DFT results

According to DFT (r2SCAN), the Be$_\text{Al}$–Te$_\text{As}$ center in aluminium arsenide has a minimum energy found with respect to the nearest pair for charge 0 and defect–defect distance 4.71 Å of 0.32 eV.

At the DFT (r2SCAN) level, La$_{2}$Pd$_{2}$GeBi [No. 187] shows a CIELAB lightness of 66, a color coordinate a* of 6, a yellowness (b*) of -3 and a chroma in the CIE L*a*b* colour space of 7.